formula; space group; method; permittivity at 633 nm (ε1); permittivity at 633 nm (ε2)
SrPd3In2; P6/mmm; r2SCAN; -9.8; 13
HfZrFeRh; F4̄3m, no. 216; r2SCAN; 4.0; 19
BaPt₂SnBi; P2₁/m, no. 11; r2SCAN+rVV10; -4.3; 15
La2Cu3AuSn4; P-4m2; r2SCAN; -0.90; 20
SrNi₂Ga₂; I4/mmm, no. 139; r2SCAN; -5.4; 11
Y₈ZnTe₄Se₃; R3̄m, no. 166; r2SCAN+rVV10; -0.25; 5.9
LaIrCuGa₂; P4/nmm, no. 129; r2SCAN; -3.1; 19
TiSe₂; R3̄m, no. 166; r2SCAN+rVV10; -1.5; 7.5
Y3Ag2Sn; Cmmm; r2SCAN; 1.0; 15
A15 Nb₃Pb; Pm3̄n, no. 223; r2SCAN; -0.05; 27
Sr₂Pt₄ZnGe₃; P4̄m2, no. 115; r2SCAN; -7.2; 12
ordered Cu₃Ga₀.₅Al₀.₅; Pmm2, no. 25; r2SCAN; -14; 5.0